triclinic C₁₄H₁₂MnNO₃ (P1̄) | r2SCAN+rVV10 | elastic stiffness C44 6.4 GPa | elastic stiffness C55 3.9 GPa | elastic stiffness C66 6.0 GPa | elastic stiffness C14 0.2 GPa | elastic stiffness C15 0.1 GPa | elastic stiffness C16 0.2 GPa
tetragonal CrMn₆GaN₂ (P4/mmm) | r²SCAN | volume dependence of the magnetic moment, ∂ln m/∂ln V 0.69 | bulk modulus −V(∂P/∂V) 122 GPa
tetragonal La₅Ag₂In (I4/mcm), neutral interstitial La (Laᵢ), 32-atom supercell, referenced to the pure elements | GGA-PBEsol | E_f 0.8 eV
orthorhombic ordered Hf₀.₅Ti₀.₅Au₄Zn₃ (Cmmm) | mBEEF | near-Fermi-level density of states (DOS, window half-width ≈ 0.4 eV) 0.428 states/eV per atom
(100) monoclinic Sr₂Ca₃Ag₂ surface (C2/m), outermost layer a half-occupied layer of Ca, subsurface Ca and SrAg | r²SCAN | tensile surface stress τ averaged over in-plane directions 0.4 N/m
TaC on top of InGaP₂(001) | r²SCAN | interfacial energy σ 0.990 J/m²
SrF₂(111) with a Bi₂Se₃(0001) overlayer | r2SCAN+rVV10 with HSE06 band edges | VBO (Bi₂Se₃ − SrF₂) 3.47 eV | CBO (Bi₂Se₃ − SrF₂) -5.38 eV
Mg14AlBi (P-6m2), (0001) surface | r²SCAN | γ_surf 0.5 J/m²
cubic Ag₃TaSe₄ (P4̄3m) | r2SCAN + spin-orbit coupling | split-off energy Δ_so 0.063 eV | VB spin splitting 0.00 meV | spin-orbit-induced spin splitting in the conduction band 13 meV | linear spin-splitting coefficient of the conduction band 0.21 eV Å
Y3In3TiSe8 (R-3m) | r2SCAN+rVV10 | d_NN(Ti–Se) 2.63 Å | d_NN(Y–Se) 2.83 Å | d_NN(In–Se) 3.16 Å
orthorhombic Ca₃Bi₄ (Cmcm) | r²SCAN | theoretical density 6.98 g cm⁻³ | ΔE vs. competing phases 54 meV atom⁻¹ | cohesive energy per atom 2.95 eV/atom | Fermi-level density of states 0.38 per eV per atom
rhombohedral Y₃Pd₈In (R3m) | r²SCAN | 5p-projected electron count per In site in the occupied bands 2.0 | centroid of the occupied In 5p PDOS (E_F = 0) -3.26 eV